Simulation summary

In2Mg3S6 [R3], hole transport by HSE06+SOC => Seebeck coefficient α for a doping density of 1e+18/cm³ at 900 K 731 μV/K, Seebeck coefficient α for a doping density of 1e+19/cm³ at 900 K 533 μV/K, Seebeck coefficient α for a doping density of 1e+20/cm³ at 900 K 335 μV/K, Seebeck coefficient α for a doping density of 1e+21/cm³ at 900 K 139 μV/K
SiO2 [R-3], electrons by r²SCAN+SOC => Seebeck coefficient α for a doping density of 1e+18/cm³ at 900 K -573 μV/K, Seebeck coefficient α for a doping density of 1e+19/cm³ at 900 K -376 μV/K, Seebeck coefficient α for a doping density of 1e+20/cm³ at 900 K -187 μV/K
ordered CdSnSb1.5P0.5 [C2], electron transport by HSE06+SOC => Seebeck coefficient α for a doping density of 1e+18/cm³ at 900 K -157 μV/K, Seebeck coefficient α for a doping density of 1e+19/cm³ at 900 K -144 μV/K
CoPS (cobalt phosphosulfide) [Pbca], hole transport by HSE06+SOC => Seebeck coefficient α for a doping density of 1e+18/cm³ at 900 K 665 μV/K, Seebeck coefficient α for a doping density of 1e+19/cm³ at 900 K 467 μV/K, Seebeck coefficient α for a doping density of 1e+20/cm³ at 900 K 273 μV/K, Seebeck coefficient α for a doping density of 1e+21/cm³ at 900 K 118 μV/K